Calculated properties

| crystal | system | theory | strain energy Es [meV/atom] | mean biaxial stress (tension positive) [GPa] |
|---|---|---|---|---|
| chalcopyrite AgAlTe2 | +0.8% (110) biaxial strain | AM05 | 0.942 | 0.631 |